TlPO₃ [P2₁/c] was studied in r2SCAN meta-GGA, where its specific isochoric heat capacity c_v at T = 298 K equals 0.306 kJ/(kg K). Within r2SCAN+rVV10, Na₂PbI₄ [Cmmm] is found to have a specific isochoric heat capacity c_v at T = 298 K of 0.226 kJ/(kg K). K3Rh(C2O4)2Cl2·4H2O [C2/m] was studied in r2SCAN meta-GGA, where its specific isochoric heat capacity c_v at T = 298 K equals 0.864 kJ/(kg K). FeV₂O₆ [C2/m] was studied in r2SCAN+U, where its specific isochoric heat capacity c_v at T = 298 K equals 0.645 kJ/(kg K). Within r2SCAN meta-GGA, YAlO₂S [P4mm] is found to have a specific isochoric heat capacity c_v at T = 298 K of 0.535 kJ/(kg K). TlSrF5 [C2/c] was studied in r2SCAN meta-GGA, where its specific isochoric heat capacity c_v at T = 298 K equals 0.402 kJ/(kg K). Ra₂H₂Te [I4/mmm] was studied in r2SCAN+rVV10, where its specific isochoric heat capacity c_v at T = 298 K equals 0.159 kJ/(kg K). Within r2SCAN meta-GGA, LiInF₄ [Pbcn] is found to have a specific isochoric heat capacity c_v at T = 298 K of 0.631 kJ/(kg K). ZnFeSi₂O₆ [C2/c] was studied in r2SCAN+U, where its specific isochoric heat capacity c_v at T = 298 K equals 0.614 kJ/(kg K). Within r2SCAN+U, SrLaFeSnO₆ [Pc] is found to have a specific isochoric heat capacity c_v at T = 298 K of 0.408 kJ/(kg K). Within r2SCAN+U, Mn2TiO4 [P4322] is found to have a specific isochoric heat capacity c_v at T = 298 K of 0.622 kJ/(kg K). VF₃·3H₂O [R3m] was studied in r2SCAN+U+rVV10, where its specific isochoric heat capacity c_v at T = 298 K equals 1.08 kJ/(kg K). Ca2Mg(BO3)2 [C2/m] was studied in r2SCAN meta-GGA, where its specific isochoric heat capacity c_v at T = 298 K equals 0.818 kJ/(kg K). gamma-TeO2 [P212121] was studied in r2SCAN meta-GGA, where its specific isochoric heat capacity c_v at T = 298 K equals 0.367 kJ/(kg K). hexagonal Y₂O₂S [P3̄m1] was studied in r2SCAN meta-GGA, where its specific isochoric heat capacity c_v at T = 298 K equals 0.432 kJ/(kg K). MnNbVO6 [Cm] was studied in r2SCAN+U, where its specific isochoric heat capacity c_v at T = 298 K equals 0.570 kJ/(kg K). Within r2SCAN meta-GGA, AgVO₃ [R3̄] is found to have a specific isochoric heat capacity c_v at T = 298 K of 0.467 kJ/(kg K). Ga₄SnSb₂Te [I4̄2m] was studied in r2SCAN+rVV10, where its specific isochoric heat capacity c_v at T = 298 K equals 0.248 kJ/(kg K). In₂AlVO₆ [R3] was studied in r2SCAN+U, where its specific isochoric heat capacity c_v at T = 298 K equals 0.465 kJ/(kg K). Within r2SCAN+rVV10, Ca₂Al₂Se₅ [P3̄m1] is found to have a specific isochoric heat capacity c_v at T = 298 K of 0.392 kJ/(kg K). Within r2SCAN+U, Zn₂MnSbO₆ [P1] is found to have a specific isochoric heat capacity c_v at T = 298 K of 0.474 kJ/(kg K). In3PS3 [Pmn21] was studied in r2SCAN+rVV10, where its specific isochoric heat capacity c_v at T = 298 K equals 0.336 kJ/(kg K). Within r2SCAN+rVV10, MgMnSe₂ [P4̄m2] is found to have a specific isochoric heat capacity c_v at T = 298 K of 0.392 kJ/(kg K). Within r2SCAN+U, Ca₅MnO₆ [C2/m] is found to have a specific isochoric heat capacity c_v at T = 298 K of 0.716 kJ/(kg K).